DFT results

When Ruddlesden-Popper BaLa2Fe2O7 is calculated with r2SCAN, the mass per unit volume is 6.61 g/cc, the decomposition energy (negative if stable) is -10 meV atom⁻¹ and the E_coh is 6.09 eV per atom.

When amorphous Pb19Hf7.9Ge6.7Te6O60.3 is calculated with r2SCAN+rVV10 (remark: a learned potential made the glass), the mass density ρm is 7.427 g/cc, the Young's modulus (Y) is 42.9 GPa, the average cation coordination number is 4.82, the average bond length d_avg is 2.194 Å and the formation energy is -1.94 eV per atom.